Calculated properties

[r²SCAN+rVV10, harmonic, at constant volume] RbAgS (P63/mmc): CV(298 K) from r2SCAN harmonic phonons = 72.0 J/(mol K)
[r²SCAN, harmonic, at constant volume] TaNiGe (Pnma), element: Ge: CV(298 K) from r2SCAN harmonic phonons = 69.6 J/(mol K)
[r²SCAN, harmonic, at constant volume] orthorhombic dibasic sodium phosphate (Na2HPO4) (Pmn2_1, orthorhombic): CV(298 K) from r2SCAN harmonic phonons = 129.6 J/(mol K) [measured: Na2HPO4 (P21/m): heat capacity = 32.34 cal/(mol K) (298.15 K, adiabatic calorimetry)]
[r²SCAN+rVV10, harmonic, at constant volume] AcP (Fm-3m): CV(298 K) from r2SCAN harmonic phonons = 47.4 J/(mol K)